Mo6MgCaS8 (#1) by hybrid DFT (HSE06) => computed Eg^dir 2.01 eV, computed Eg (with SOC) 1.83 eV
Cu5Pt2 (#15) by DFT (r2SCAN) => mean atomic volume 12.7 Å3/atom
TiO2 (101) (anatase type) with a Bi (0001) overlayer by r2SCAN+rVV10 => interfacial separation 2.43 angstrom
BaPtCl6 (barium hexachloroplatinate) (#15), H interstitial (H_i) by r2SCAN+rVV10 with HSE06 band edges => zero-phonon line for hole capture in charge state 0 2.19 eV, lattice relaxation energy for hole capture by the 0 charge state 1.03 eV, average phonon energy ⟨ħω⟩ for hole trapping at a defect of charge 0 33 meV, classical hole capture barrier (q = 0) 0.33 eV, vertical emission energy for radiative hole capture by the 0 state 1.16 eV, PL band width W(300 K) for hole capture by the 0 state 0.58 eV
Ag5Ti (#123) by DFT (r2SCAN) => mean atomic volume 17.1 Å3/atom
WO3 (tungsten trioxide) (#57) by DFT-PBEsol => lowest zone-centre optic mode frequency (negative when imaginary) -25.40 1/cm
Ga2AuCuSe4 (#82) by r2SCAN shifted to the HSE06 gap => long-wavelength refractive index 3.06, optical dielectric constant 9.38, refractive index at 589 nm 3.30, optical birefringence (λ → ∞) 0.000, optical birefringence at 589 nm 0.100, direct absorption onset at α = 1 μm⁻¹ 0.92 eV
BeGeN2 (Pna21), O on N's site, site 4a at 0.07 0.12 0.37, in equilibrium with the phases into which the crystal would decompose by r2SCAN with HSE06 band edges => defect formation enthalpy with the Fermi energy at midgap 1.99 eV
CaAgC2O6 (#15) by DFT (r2SCAN) => electron effective mass m* 11.00 m0
YPtSi2 (Immm) by DFT (r2SCAN) => bare plasma frequency ωpl 3.16 eV, √⟨v_F²⟩ 5.65 ×10⁵ m/s, figure of merit ρ0λ 29.6 ×10⁻¹⁶ Ω m², minimum unscreened plasma frequency 2.27 eV, maximum plasma energy ħω_p 4.02 eV, ρλ product along the best axis 19.0 ×10⁻¹⁶ Ω m²
TaV6Mo2 (C2/m) by DFT (r2SCAN) => number of electrons in occupied 5d states per Ta atom 4.1, centre of gravity of the occupied Ta 5d states with respect to the Fermi energy -2.12 eV, number of electrons in occupied 3d states per V atom 3.9, centre of gravity of the occupied V 3d states with respect to the Fermi energy -1.41 eV, number of electrons in occupied 4d states per Mo atom 5.5, centre of gravity of the occupied Mo 4d states with respect to the Fermi energy -2.21 eV
NaLi2AcP2 (P-3m1) by DFT-PBEsol (remark: without LO-TO splitting) => maximum zone-center phonon frequency (no LO-TO splitting) 377 1/cm